{"formula": "CoRhNi6Cu6", "sg": "Pm, monoclinic", "xc": "PBEsol", "magnetic moment per atom [μ_B/atom]": 0.4}
{"formula": "SrNiH3", "sg": "Pm-3m", "xc": "r²SCAN", "magnetic moment per atom [μ_B/atom]": 0.0}
{"formula": "Zr2FeCo3", "sg": "R-3m, rhombohedral", "xc": "r²SCAN", "magnetic moment per atom [μ_B/atom]": 0.9}
{"formula": "LiVN2", "sg": "Pna2_1, orthorhombic", "xc": "r²SCAN", "magnetic moment per atom [μ_B/atom]": 0.0}
{"formula": "SrMnCdP", "sg": "P4/nmm, tetragonal", "case": "on the lattice of SrMnZnP", "xc": "r²SCAN", "magnetic moment per atom [μ_B/atom]": 0.5}
{"formula": "GdAtBr2", "sg": "C2/m, monoclinic", "xc": "r²SCAN+rVV10", "magnetic moment per atom [μ_B/atom]": 0.0}
{"formula": "Heusler Ni2VSn", "sg": "Fm-3m, cubic", "xc": "BEEF-vdW", "remark": "in its own antiferromagnetic order", "magnetic moment per atom [μ_B/atom]": 0.0}
{"formula": "M-type hexaferrite BaFe12O19", "xc": "r²SCAN+U", "magnetic moment per atom [μ_B/atom]": 0.6, "lab value": "saturation moment per atom = 0.622 μB (hexagonal, low temperature)"}
{"formula": "GeRe2O6", "sg": "P-31m, trigonal", "xc": "r²SCANh", "magnetic moment per atom [μ_B/atom]": 0.0}
{"formula": "Fr3Mn2Br8", "sg": "R-3m, rhombohedral", "xc": "r²SCAN+U+rVV10", "magnetic moment per atom [μ_B/atom]": 0.7}
{"formula": "BiCo2GaO5", "sg": "P-1, triclinic", "xc": "r²SCAN+U+rVV10", "magnetic moment per atom [μ_B/atom]": 0.0}
{"formula": "SrNi3", "sg": "R-3m, rhombohedral", "xc": "SOGGA11", "magnetic moment per atom [μ_B/atom]": 0.2}
{"formula": "Y5Zr4", "sg": "I4/mmm, tetragonal", "xc": "r²SCAN", "magnetic moment per atom [μ_B/atom]": 0.0}
{"formula": "Pd8Si", "sg": "Cmcm", "xc": "r²SCAN", "magnetic moment per atom [μ_B/atom]": 0.0}
{"formula": "(010) VPd5 surface", "sg": "Cmmm, orthorhombic", "case": "22.8 Å film", "xc": "PBEsol", "magnetic moment per atom [μ_B/atom]": 0.1}
{"formula": "BaMg2In2N4", "sg": "P4/m, tetragonal", "xc": "r²SCAN", "magnetic moment per atom [μ_B/atom]": 0.0}
{"formula": "ErFe4Ge2", "sg": "P42/mnm", "xc": "r²SCAN", "remark": "4f moments left out", "magnetic moment per atom [μ_B/atom]": 1.4}
{"formula": "Ti2Zn2Sn", "sg": "Cmmm, orthorhombic", "xc": "r²SCAN", "magnetic moment per atom [μ_B/atom]": 0.0}
{"formula": "Ba6Ti3Te2O18", "sg": "Imm2, orthorhombic", "xc": "r²SCAN", "magnetic moment per atom [μ_B/atom]": 0.0}
{"formula": "TiTa6Mo5", "sg": "Cmmm, orthorhombic", "xc": "r²SCAN+rVV10", "remark": "the magnetic order is undecided", "magnetic moment per atom [μ_B/atom]": 0.0}
{"formula": "Sn7TaW8O32", "sg": "P1", "xc": "r²SCAN", "magnetic moment per atom [μ_B/atom]": 0.0}
{"formula": "Gd4PtCd", "sg": "F-43m, cubic", "xc": "r²SCAN", "magnetic moment per atom [μ_B/atom]": 0.6}
{"formula": "CsCu5AuP2", "sg": "P3m1, trigonal", "xc": "r²SCAN", "magnetic moment per atom [μ_B/atom]": 0.0}
{"formula": "BiVO3F", "sg": "P21/c", "xc": "r²SCAN+U", "magnetic moment per atom [μ_B/atom]": 0.2}
{"formula": "Sc5FeS6", "sg": "P-31m, trigonal", "xc": "r²SCAN", "remark": "not the ground state", "magnetic moment per atom [μ_B/atom]": 0.2}
{"formula": "RbCeS2", "sg": "R-3m, rhombohedral", "xc": "r²SCAN", "magnetic moment per atom [μ_B/atom]": 0.2}
{"formula": "BiGa3O6", "sg": "P6_3/mmc, hexagonal", "xc": "r²SCAN+rVV10", "magnetic moment per atom [μ_B/atom]": 0.0}
{"formula": "laitakarite (Bi4Se3)", "sg": "R-3m, rhombohedral", "xc": "optB86b-vdW", "magnetic moment per atom [μ_B/atom]": 0.0}
{"formula": "HfIr2Zn", "sg": "Fm-3m, cubic", "xc": "r²SCAN", "magnetic moment per atom [μ_B/atom]": 0.0}
{"formula": "La2MnPd9", "sg": "P4/mmm", "xc": "r²SCAN", "magnetic moment per atom [μ_B/atom]": 0.0}
{"formula": "Hf2PtCu3", "sg": "P4mm, tetragonal", "xc": "r²SCAN", "magnetic moment per atom [μ_B/atom]": 0.0}
{"formula": "Fe3CoPtNi3", "sg": "Pmm2, orthorhombic", "xc": "GAM", "magnetic moment per atom [μ_B/atom]": 1.6}